Computed values

We ran DFT (r2SCAN) on hexagonal Mo$_{3}$TlSe$_{3}$ [P6$_{3}$/m, hexagonal] and found that its bulk modulus is 41 GPa.